PET-OMAD-S (machine-learned potential) run on ScSn2TaO6 (space group Amm2) finished: lowest zone-center optical phonon frequency (negative if imaginary) = 62.66 cm^-1, mean linear thermal expansivity at 300 K = 3.691 ×10⁻⁶ K⁻¹, Grüneisen constant γ at 300 K = 0.486, isobaric heat capacity at 300 K = 204.2 J/(mol K), entropy at 298.15 K = 245.6 J/(mol K)
r2SCAN+U run on K2TiF5 (space group Pnma) finished: phonon entropy Sph(50 K) = 22.4 J/(mol K), phonon entropy Sph(100 K) = 75.2 J/(mol K), phonon entropy Sph(200 K) = 166.4 J/(mol K), phonon entropy Sph(298 K) = 232.8 J/(mol K), phonon entropy Sph(600 K) = 362.4 J/(mol K), phonon entropy Sph(1000 K) = 462.4 J/(mol K)
DFT (r2SCAN) run on PuO3 (space group Pm-3m) finished: ΔE_hull = 231 meV/atom, atomization energy per atom = 5.40 eV atom⁻¹, Fermi-level density of states = 0.60 per eV per atom, Sommerfeld constant without mass enhancement = 5.64 mJ/(mol K²), ρ = 7.08 g/cm3, formation enthalpy with spin-orbit coupling = -2.594 eV atom⁻¹
DFT (PBEsol) run on TiIn (space group P4/mmm) finished: lowest zone-center optical phonon frequency (negative if imaginary) = 173.0 cm^-1, mean linear thermal expansivity at 300 K = 11.43 ×10⁻⁶ K⁻¹, Grüneisen constant γ at 300 K = 1.720, isobaric heat capacity at 300 K = 49.20 J/(mol K), entropy at 298.15 K = 67.40 J/(mol K)
r2SCAN+rVV10 run on BaBiSb (space group Cmcm) finished: ΔE_hull = 27 meV/atom, atomization energy per atom = 3.36 eV atom⁻¹, Fermi-level density of states = 0.26 per eV per atom, Sommerfeld constant without mass enhancement = 1.80 mJ/(mol K²), ρ = 7.23 g/cm3, formation enthalpy with spin-orbit coupling = -0.849 eV atom⁻¹
r2SCAN+U run on tetragonal KMnF3 (space group I4/mcm) finished: phonon entropy Sph(50 K) = 16.0 J/(mol K), phonon entropy Sph(100 K) = 52.0 J/(mol K), phonon entropy Sph(200 K) = 112.5 J/(mol K), phonon entropy Sph(298 K) = 155.5 J/(mol K), phonon entropy Sph(600 K) = 238.0 J/(mol K), phonon entropy Sph(1000 K) = 300.5 J/(mol K) [measured: KMnF3 (cubic, Pm-3m): standard entropy 38.02 cal/(mol K) (298.15 K, S-S0, from heat capacity measured at 80-300 K)]
DFT (PBEsol) run on RbSrCO3F (space group P-6m2) finished: lowest zone-center optical phonon frequency (negative if imaginary) = 85.21 cm^-1, mean linear thermal expansivity at 300 K = 17.62 ×10⁻⁶ K⁻¹, linear thermal expansivity normal to the c-axis at 300 K = 21.61 ×10⁻⁶ K⁻¹, c-axis coefficient of thermal expansion (CTE) at 300 K = 9.646 ×10⁻⁶ K⁻¹, Grüneisen constant γ at 300 K = 1.360, isobaric heat capacity at 300 K = 133.42 J/(mol K)
r2SCAN+U run on Bi2MgCoO6 (space group P2_1/c) finished: ΔE_hull = 76 meV/atom, Fermi-level density of states = 0.33 per eV per atom, Sommerfeld constant without mass enhancement = 7.9 mJ/(mol K²), ρ = 8.74 g/cm3, formation enthalpy with spin-orbit coupling = -1.464 eV atom⁻¹